DFT results

## SrCr2O4 (space group Pmmn), (201) surface, ending in Sr (out of SrO8) over 8 O (out of SrO8) and Sr2Cr8
r2SCAN+U results
energy of occupied surface states above the valence band maximum: 0.56 eV
bulk CBM minus lowest unoccupied surface-state energy: 0.59 eV
average surface stress (fxx + fyy)/2 (positive in tension): 0.3 N/m

## FePt4Ni4 (space group I4/mmm)
PBEsol+SOC results
net magnetic moment μ: 0.72 μB/atom

## fcc Co (100)/cubic Ir (100) stack
r2SCAN+rVV10 results
W_sep: 5.08 J/m2
closest atomic contact across the interface: 2.35 Å
ΔΦ (Co relative to Ir): -1.20 eV

## AgIn₅S₈ (space group P-42m)
r2SCAN+rVV10 results
ω_max: 367 cm⁻¹
frequency of the uppermost LO branch as q → 0: 358 cm⁻¹
phonon band center: 189 cm⁻¹
TD derived from the average phonon frequency: 363 K
width of the largest phonon bandgap: 34 cm⁻¹
zero-point energy: 35.2 meV/atom

## GeSiSe₃ (space group P-31m)
r2SCAN+rVV10 results
average Ge Bader charge: 0.81 e
average Si Bader charge: 1.66 e
average Se Bader charge: -0.82 e

## In₄Te₃ (space group Pnnm), electrons as charge carriers
r2SCAN + SOC results
remark: The undoped crystal's own electrons and holes change the coefficient by 10 μV/K or more up to 10¹⁸ per cm³ at 600 K and up to 10¹⁹ at 900 K, and the second set's often at heavier doping and lower temperature too. Those values hang on the gap, and on giving electrons and holes the same relaxation time. r2SCAN usually makes a gap too narrow. HSE06 gives these bands a gap of 0.44 eV
peak relaxation-time-normalized power factor at room temperature: 11 ×10¹⁰ W/(m K² s)
peak relaxation-time-normalized power factor at 600 K: 32 ×10¹⁰ W/(m K² s)
peak relaxation-time-normalized power factor at 900 K: 50 ×10¹⁰ W/(m K² s)

## Rb₂Pt₃S₄ (space group Fmmm), Cl at the S position
r2SCAN+rVV10 with HSE06 band edges results
ZPL (h⁺ capture at q = 0): 1.21 eV
reorganization energy for hole capture by the q = 0 defect: 0.48 eV
⟨ħω⟩ (h⁺ capture, initial q = 0): 22 meV
Huang–Rhys factor S (lower bound, hole capture, q = 0): 22.1
classical barrier for nonradiative hole capture in charge state 0: 0.28 eV
luminescence band maximum for radiative capture of a hole by the defect with charge 0: 0.73 eV

## ordered GaSb₀.₁₂₅As₀.₈₇₅ (space group F-43m), T = 300 K
r2SCAN results
cubic-to-harmonic force ratio in percent at classical thermal displacements: 16
100 × τ_4ph⁻¹/τ_total⁻¹ for heat-carrying modes: 9

## La₂CuAu₃ (space group Pmm2)
r2SCAN results
atomic volume: 23.6 Å³ per atom

## CAl₄F₆O (space group R3m)
HSEsol results
calculated E_gap: 3.50 eV

## La₆CN₂F₃ (space group C2/m)
r2SCAN results
principal EFG component Vzz at the C site: 0.44 ×10²¹ V/m²
carbon electric field gradient (EFG) asymmetry parameter: 0.05
principal EFG component Vzz at the N site: -0.53 ×10²¹ V/m²
nitrogen electric field gradient (EFG) asymmetry parameter: 0.88
N NQCC (absolute value): 0.263 MHz
max. NQR freq. (N): 0.255 MHz

## Ag₂TiF₆ (space group P-31m)
r2SCAN results
DOS effective mass md* of the conduction band: 18 mₑ
conduction band effective density of states Nc at room temperature: 1.9e+21 cm⁻³
energy difference between the first and second conduction bands: 0.00 eV
hole eff. mass: 9.2 mₑ
mh* (DOS): 12 mₑ
valence band effective density of states Nv at room temperature: 1e+21 cm⁻³

## ordered ZnTe₀.₅Se₀.₅ (space group P-4m2)
r2SCAN+rVV10 results
modulus of rigidity: 27.1 GPa
elastic modulus: 70.5 GPa
Poisson coefficient: 0.30
ρ_calc: 5.56 g/cc
K: 59.1 GPa
universal anisotropy: 0.75

## La₆P₃OS₂ (space group C2/m)
r2SCAN+rVV10 results
interband imaginary permittivity ε″ at 0.5 eV: 23
interband imaginary permittivity ε″ at 0.75 eV: 5.5
interband imaginary permittivity ε″ at 1 eV: 2.1
interband imaginary permittivity ε″ at 1.25 eV: 1.2
interband imaginary permittivity ε″ at 1.5 eV: 0.80
interband imaginary permittivity ε″ at 2 eV: 1.0

## FeCo₃Al₄ (space group P4/mmm)
r2SCAN results
ω_max: 431 cm⁻¹
phonon band center: 276 cm⁻¹
TD derived from the average phonon frequency: 530 K
width of the largest phonon bandgap: 15 cm⁻¹
zero-point energy: 51.4 meV/atom
constant-volume specific heat (Cv, 298 K): 0.502 J/(g K)

## SrCo2(PO4)2 (space group P-1)
r2SCAN+U results
Curie–Weiss temperature: -1.1 K

## Rb2ThI4Br2 (space group C2/m)
r2SCAN + SOC results
valence-band spin-splitting energy: 0.00 meV
linear spin-splitting coefficient for holes: 0.00 eV Å
spin splitting of the conduction band: 0.00 meV
linear spin-splitting coefficient of the conduction band: 0.00 eV Å

## Cs₂RbBi₃Te₂SSe₃ (space group P1)
WC results
remark: doubtful: it includes the strain energy of another functional's geometry
mixing energy relative to Cs₃Bi₃Te₂SSe₃ and Rb₃Bi₃Te₂SSe₃ in the Cm structure: -0.922 meV/atom

## ZnAl₂Se₂S₂ (space group C2)
r2SCAN+rVV10 results
ρ_calc: 3.66 g/cc
E_compound − E_competing phases: 18 meV/atom
cohesive energy Ec: 4.04 eV atom⁻¹

## Ba₂Ag₂CuMgF₁₄ (space group P-1)
r2SCAN+U results
F 2p orbital occupancy per atom: 5.7
occupied F 2p band center relative to the valence band maximum: -2.51 eV

## GaF₂ (space group C2/c), electrons as charge carriers
r2SCAN + SOC results
Seebeck coefficient at 600 K and a carrier concentration of 1e+18 cm⁻³: -512 uV/K
Seebeck coefficient at 600 K and a carrier concentration of 1e+19 cm⁻³: -316 uV/K
Seebeck coefficient at 600 K and a carrier concentration of 1e+20 cm⁻³: -138 uV/K

## Ba4SbPO (space group I4mm), holes
HSE06 + SOC results
Seebeck coefficient at room temperature and a carrier concentration of 1e+18 cm⁻³: 381 uV/K
Seebeck coefficient at room temperature and a carrier concentration of 1e+19 cm⁻³: 195 uV/K
Seebeck coefficient at room temperature and a carrier concentration of 1e+20 cm⁻³: 70 uV/K
Seebeck coefficient at room temperature and a carrier concentration of 1e+21 cm⁻³: 36 uV/K

## Ce2TeS2 (space group P-3m1)
r2SCAN+rVV10 results
hole effective mass in the ab plane: 3.4 mₑ
hole effective mass along c: 37 mₑ

## CuMnOsO₆ (space group P-31c)
r2SCAN+U results
calculated Eg (insulating spin channel): 1.09 eV